DFT (r2SCAN) gives ScZr<sub>4</sub>Se<sub>8</sub> (scandium zirconium selenide) [R-3m] a plasma energy of 3.40 eV, a r.m.s. Fermi speed of 5.44 ×10⁵ m/s, a ρλ of 24.4 ×10⁻¹⁶ Ω m², a smallest principal plasma frequency of 2.27 eV, a largest principal plasma frequency of 3.84 eV and a resistivity × MFP along the best axis of 19.0 ×10⁻¹⁶ Ω m².
DFT (r2SCAN) gives the Pd-Au-Ga compound PdAu<sub>14</sub>Ga [Amm2] a plasma energy of 5.42 eV, a r.m.s. Fermi speed of 8.13 ×10⁵ m/s, a ρλ of 15.0 ×10⁻¹⁶ Ω m², a smallest principal plasma frequency of 5.24 eV, a largest principal plasma frequency of 5.70 eV and a resistivity × MFP along the best axis of 14.2 ×10⁻¹⁶ Ω m².
DFT (r2SCAN) gives V4Ge2CN [P-3m1] a plasma energy of 3.91 eV, a r.m.s. Fermi speed of 3.50 ×10⁵ m/s, a ρλ of 12.2 ×10⁻¹⁶ Ω m², a smallest principal plasma frequency of 2.77 eV, a largest principal plasma frequency of 4.37 eV and a resistivity × MFP along the best axis of 9.59 ×10⁻¹⁶ Ω m².
DFT (r2SCAN) gives Sc5HfRh4 [P4/mmm] a plasma energy of 3.57 eV, a r.m.s. Fermi speed of 4.01 ×10⁵ m/s, a ρλ of 17.3 ×10⁻¹⁶ Ω m², a smallest principal plasma frequency of 2.77 eV, a largest principal plasma frequency of 3.91 eV and a resistivity × MFP along the best axis of 15.2 ×10⁻¹⁶ Ω m².
DFT (r2SCAN) gives the Ca-Pd-Hg compound Ca<sub>2</sub>Pd<sub>2</sub>Hg [Immm] a plasma energy of 5.17 eV, a r.m.s. Fermi speed of 7.39 ×10⁵ m/s, a ρλ of 14.3 ×10⁻¹⁶ Ω m², a smallest principal plasma frequency of 4.51 eV, a largest principal plasma frequency of 6.16 eV and a resistivity × MFP along the best axis of 10.5 ×10⁻¹⁶ Ω m².
DFT (r2SCAN) gives the Mg-Ni-Ag compound Mg<sub>5</sub>NiAg<sub>2</sub> [Pbam] a plasma energy of 6.25 eV, a r.m.s. Fermi speed of 8.55 ×10⁵ m/s, a ρλ of 11.3 ×10⁻¹⁶ Ω m², a smallest principal plasma frequency of 6.07 eV, a largest principal plasma frequency of 6.38 eV and a resistivity × MFP along the best axis of 11.1 ×10⁻¹⁶ Ω m².
DFT (r2SCAN) gives Au7Al5 [C2/m] a plasma energy of 5.42 eV, a r.m.s. Fermi speed of 8.27 ×10⁵ m/s, a ρλ of 14.9 ×10⁻¹⁶ Ω m², a smallest principal plasma frequency of 5.21 eV, a largest principal plasma frequency of 5.74 eV and a resistivity × MFP along the best axis of 13.2 ×10⁻¹⁶ Ω m².
r2SCAN+rVV10 gives monoclinic Ba3AuN [P2_1/m, #11] a plasma energy of 1.47 eV, a r.m.s. Fermi speed of 2.54 ×10⁵ m/s, a ρλ of 62.0 ×10⁻¹⁶ Ω m², a smallest principal plasma frequency of 1.11 eV, a largest principal plasma frequency of 1.73 eV and a resistivity × MFP along the best axis of 46.9 ×10⁻¹⁶ Ω m².
DFT (r2SCAN) predicts that Zr<sub>3</sub>CBiN [P-3m1] has a plasma energy of 4.77 eV, a r.m.s. Fermi speed of 5.77 ×10⁵ m/s, a ρλ of 13.5 ×10⁻¹⁶ Ω m², a smallest principal plasma frequency of 3.24 eV, a largest principal plasma frequency of 5.38 eV and a resistivity × MFP along the best axis of 10.8 ×10⁻¹⁶ Ω m².
DFT (r2SCAN) predicts that the Sr-Cu-Ag compound Sr<sub>3</sub>Cu<sub>4</sub>Ag<sub>2</sub> [C2/m] has a plasma energy of 4.86 eV, a r.m.s. Fermi speed of 7.71 ×10⁵ m/s, a ρλ of 16.5 ×10⁻¹⁶ Ω m², a smallest principal plasma frequency of 3.92 eV, a largest principal plasma frequency of 5.28 eV and a resistivity × MFP along the best axis of 14.3 ×10⁻¹⁶ Ω m².
DFT (r2SCAN) gives Sr<sub>2</sub>Cu<sub>2</sub>O<sub>5</sub> (strontium copper oxide) [Pbam] a plasma energy of 1.48 eV, a r.m.s. Fermi speed of 2.18 ×10⁵ m/s, a ρλ of 56.6 ×10⁻¹⁶ Ω m², a smallest principal plasma frequency of 0.81 eV, a largest principal plasma frequency of 2.18 eV and a resistivity × MFP along the best axis of 30.8 ×10⁻¹⁶ Ω m².
DFT (r2SCAN) gives YPd2In2 [P21/m] a plasma energy of 3.52 eV, a r.m.s. Fermi speed of 5.30 ×10⁵ m/s, a ρλ of 22.3 ×10⁻¹⁶ Ω m², a smallest principal plasma frequency of 2.38 eV, a largest principal plasma frequency of 4.11 eV and a resistivity × MFP along the best axis of 17.1 ×10⁻¹⁶ Ω m².
DFT (r2SCAN) predicts that the Ca-Mg compound Ca<sub>3</sub>Mg [P6<sub>3</sub>/mmc] has a plasma energy of 3.36 eV, a r.m.s. Fermi speed of 3.73 ×10⁵ m/s, a ρλ of 17.7 ×10⁻¹⁶ Ω m², a smallest principal plasma frequency of 3.01 eV, a largest principal plasma frequency of 3.52 eV and a resistivity × MFP along the best axis of 16.5 ×10⁻¹⁶ Ω m².
DFT (r2SCAN) predicts that Ti<sub>8</sub>GaGe<sub>2</sub> (titanium gallium germanide) [C2/m] has a plasma energy of 1.54 eV, a r.m.s. Fermi speed of 1.71 ×10⁵ m/s, a ρλ of 40.4 ×10⁻¹⁶ Ω m², a smallest principal plasma frequency of 0.89 eV, a largest principal plasma frequency of 1.91 eV and a resistivity × MFP along the best axis of 30.2 ×10⁻¹⁶ Ω m².
DFT (r2SCAN) predicts that MnSnSb (manganese tin antimonide) [Fmmm] has a plasma energy of 4.10 eV, a r.m.s. Fermi speed of 5.23 ×10⁵ m/s, a ρλ of 16.8 ×10⁻¹⁶ Ω m², a smallest principal plasma frequency of 3.64 eV, a largest principal plasma frequency of 4.48 eV and a resistivity × MFP along the best axis of 15.6 ×10⁻¹⁶ Ω m².
DFT (r2SCAN) predicts that GdRh<sub>3</sub>Si<sub>2</sub> (gadolinium rhodium silicide) [P6/mmm] has a plasma energy of 4.87 eV, a r.m.s. Fermi speed of 7.76 ×10⁵ m/s, a ρλ of 17.5 ×10⁻¹⁶ Ω m², a smallest principal plasma frequency of 2.78 eV, a largest principal plasma frequency of 7.45 eV and a resistivity × MFP along the best axis of 8.12 ×10⁻¹⁶ Ω m².